{"formula": "tetragonal Ga₃Co₄Ni", "sg": "#123", "xc": "PBEsol+DMFT", "largest paramagnetic-state d-shell local moment at long times [Bohr magnetons]": 0.511, "largest instantaneous d-electron local moment [Bohr magnetons]": 1.476, "effective mass enhancement": 1.973}
{"formula": "cubic In₂Rh", "sg": "#225", "xc": "PBEsol+DMFT", "largest paramagnetic-state d-shell local moment at long times [Bohr magnetons]": 0.040, "largest instantaneous d-electron local moment [Bohr magnetons]": 1.110, "effective mass enhancement": 1.057}
{"formula": "Fe3Co4", "case": "(001) film, about 10 Å thick ({100} on the underlying cubic axes), with Pd for the outermost Co", "xc": "PBEsol+DMFT", "largest paramagnetic-state d-shell local moment at long times [Bohr magnetons]": 2.661, "largest instantaneous d-electron local moment [Bohr magnetons]": 2.852}
{"formula": "monoclinic Au₅Cr", "sg": "#12", "case": "-2% uniaxial deformation along [001]", "xc": "PBEsol+DMFT", "largest paramagnetic-state d-shell local moment at long times [Bohr magnetons]": 4.406, "largest instantaneous d-electron local moment [Bohr magnetons]": 4.479}
{"formula": "cubic tetranickel nitride", "case": "biaxially strained by +2.4% in the (001) plane", "xc": "PBEsol+DMFT", "largest paramagnetic-state d-shell local moment at long times [Bohr magnetons]": 0.821, "largest instantaneous d-electron local moment [Bohr magnetons]": 1.077}
{"formula": "HRhS2", "sg": "Pmn21", "xc": "PBEsol+DMFT", "largest paramagnetic-state d-shell local moment at long times [Bohr magnetons]": 0.000, "largest instantaneous d-electron local moment [Bohr magnetons]": 1.171}
{"formula": "BaSrMnO4", "sg": "I4mm", "xc": "PBEsol+DMFT", "largest paramagnetic-state d-shell local moment at long times [Bohr magnetons]": 2.963, "largest instantaneous d-electron local moment [Bohr magnetons]": 3.167}
{"formula": "cubic CuIr", "sg": "#221", "xc": "PBEsol+DMFT", "largest paramagnetic-state d-shell local moment at long times [Bohr magnetons]": 0.037, "largest instantaneous d-electron local moment [Bohr magnetons]": 0.484, "effective mass enhancement": 1.011}
{"formula": "tetragonal CuNiZrSi₂", "sg": "#119", "xc": "PBEsol+DMFT", "largest paramagnetic-state d-shell local moment at long times [Bohr magnetons]": 0.033, "largest instantaneous d-electron local moment [Bohr magnetons]": 0.949, "effective mass enhancement": 1.058}
{"formula": "rhombohedral HfMnF₆", "sg": "#148", "xc": "PBEsol+DMFT", "largest paramagnetic-state d-shell local moment at long times [Bohr magnetons]": 4.914, "largest instantaneous d-electron local moment [Bohr magnetons]": 4.923}
{"formula": "MoNi2", "sg": "Cmcm", "xc": "PBEsol+DMFT", "largest paramagnetic-state d-shell local moment at long times [Bohr magnetons]": 0.103, "largest instantaneous d-electron local moment [Bohr magnetons]": 1.782, "effective mass enhancement": 1.304}
{"formula": "Co3Ni5", "sg": "I-4m2", "case": "on the lattice of Rh3Ni5", "xc": "PBEsol+DMFT", "largest paramagnetic-state d-shell local moment at long times [Bohr magnetons]": 1.523, "largest instantaneous d-electron local moment [Bohr magnetons]": 1.848, "effective mass enhancement": 3.913}
{"formula": "rhombohedral VS₂H", "sg": "#160", "xc": "PBEsol+DMFT", "largest paramagnetic-state d-shell local moment at long times [Bohr magnetons]": 0.070, "largest instantaneous d-electron local moment [Bohr magnetons]": 1.722}
{"formula": "CrSn2TaO8", "sg": "Immm", "xc": "PBEsol+DMFT", "largest paramagnetic-state d-shell local moment at long times [Bohr magnetons]": 2.942, "largest instantaneous d-electron local moment [Bohr magnetons]": 3.076}
{"formula": "Ba2CuO3", "sg": "Immm", "xc": "PBEsol+DMFT", "largest paramagnetic-state d-shell local moment at long times [Bohr magnetons]": 0.041, "largest instantaneous d-electron local moment [Bohr magnetons]": 0.683, "effective mass enhancement": 1.181}
{"formula": "FeCuGe", "sg": "Cmcm", "xc": "PBEsol+DMFT", "largest paramagnetic-state d-shell local moment at long times [Bohr magnetons]": 1.278, "largest instantaneous d-electron local moment [Bohr magnetons]": 2.082, "effective mass enhancement": 3.011}
{"formula": "LiNbO2", "sg": "P63/mmc", "xc": "PBEsol+DMFT", "largest paramagnetic-state d-shell local moment at long times [Bohr magnetons]": 0.029, "largest instantaneous d-electron local moment [Bohr magnetons]": 1.510}
{"formula": "orthorhombic VNbN₂", "sg": "#25", "case": "m/n superlattice, m = 2, n = 2", "xc": "PBEsol+DMFT", "largest paramagnetic-state d-shell local moment at long times [Bohr magnetons]": 0.075, "largest instantaneous d-electron local moment [Bohr magnetons]": 1.677, "effective mass enhancement": 1.150}
{"formula": "cubic OsTl₂NiO₆", "sg": "#225", "case": "indium substitutional on nickel, on 1 of 4 sublattice sites", "xc": "PBEsol+DMFT", "remark": "not the ground state", "largest paramagnetic-state d-shell local moment at long times [Bohr magnetons]": 1.880, "largest instantaneous d-electron local moment [Bohr magnetons]": 1.922}
{"formula": "trigonal NiCo₇Ir₂", "sg": "#156", "case": "under 10 GPa pressure", "xc": "PBEsol+DMFT", "largest paramagnetic-state d-shell local moment at long times [Bohr magnetons]": 0.784, "largest instantaneous d-electron local moment [Bohr magnetons]": 1.611, "effective mass enhancement": 1.983}
{"formula": "tetragonal NbZr₂Si₂", "sg": "#127", "xc": "PBEsol+DMFT", "largest paramagnetic-state d-shell local moment at long times [Bohr magnetons]": 0.081, "largest instantaneous d-electron local moment [Bohr magnetons]": 1.744}
{"formula": "orthorhombic NbTaCN", "sg": "#51", "xc": "PBEsol+DMFT", "largest paramagnetic-state d-shell local moment at long times [Bohr magnetons]": 0.058, "largest instantaneous d-electron local moment [Bohr magnetons]": 1.639, "effective mass enhancement": 1.039}
{"formula": "monoclinic Co₂Ca₂N₃", "sg": "#12", "case": "under 20 GPa pressure", "xc": "PBEsol+DMFT", "largest paramagnetic-state d-shell local moment at long times [Bohr magnetons]": 0.342, "largest instantaneous d-electron local moment [Bohr magnetons]": 1.599, "effective mass enhancement": 1.429}
{"formula": "hexagonal GaMn₃", "sg": "#194", "case": "under 2 GPa pressure", "xc": "PBEsol+DMFT", "remark": "not the ground state", "largest paramagnetic-state d-shell local moment at long times [Bohr magnetons]": 1.417, "largest instantaneous d-electron local moment [Bohr magnetons]": 2.389, "effective mass enhancement": 3.221}